Y$_{2}$RuAuAl$_{4}$ (Amm2, orthorhombic) / r2SCAN meta-GGA / enthalpy of formation: -0.7 eV/atom
Na$_{2}$CuP (Cmcm, orthorhombic) / r2SCAN+rVV10 / enthalpy of formation: -0.4 eV/atom